When Be2Ni4Y3B6 in No. 47 is calculated with r2SCAN meta-GGA, the total spin moment is 0.00 μB per formula unit.

When Ni7Ti in No. 187 is calculated with mBEEF, the total spin moment per formula unit is 2.67 μB.

We ran PBE0 on post-perovskite PtCaO3 and found that its total spin moment is 0.00 μB/formula unit.

When Al2Ir2Nb2Li in No. 115 is calculated with r2SCAN meta-GGA, the magnetic moment is 0.00 μB per formula unit.

When Dy2CCl2 in No. 164 is calculated with r2SCAN+rVV10 (remark: 4f moments left out), the total magnetic moment is 0.00 μB/formula unit.

When γ-In2Se3 is calculated with r2SCAN+rVV10, the magnetic moment is 0.00 μB per formula unit.

When Heusler SnMnNi2 is calculated with r2SCAN+rVV10, the magnetic moment is 4.41 μB/formula unit.

When BN in No. 156 is calculated with r2SCAN+rVV10, the magnetic moment is 0.00 μB per formula unit.